formula  symmetry  theory  result
ZnGaAl<sub>2</sub> intermetallic  P4/mmm  DFT (r2SCAN)  mean Bader basin volume (Zn) 17.1 Å³; mean Bader basin volume (Ga) 18.8 Å³; mean Bader basin volume (Al) 13.8 Å³
PdGa8  I4/mmm  DFT (r2SCAN)  mean Bader basin volume (Pd) 17.7 Å³; mean Bader basin volume (Ga) 17.7 Å³
Cs2KLuSb2  Ibam  r2SCAN+rVV10  mean Bader basin volume (Cs) 45.0 Å³; mean Bader basin volume (K) 23.1 Å³; mean Bader basin volume (Lu) 19.6 Å³; mean Bader basin volume (Sb) 62.7 Å³
SrPdPtAl2  P4/nmm  DFT (r2SCAN)  mean Bader basin volume (Sr) 17.9 Å³; mean Bader basin volume (Pd) 26.5 Å³; mean Bader basin volume (Pt) 37.1 Å³; mean Bader basin volume (Al) 8.8 Å³